First-principles data

RhAl5 [I4/mcm, No. 140] / GGA-PBEsol / electronic DOS in a window of about ±0.4 eV centered on the Fermi energy: 0.338 states/eV per atom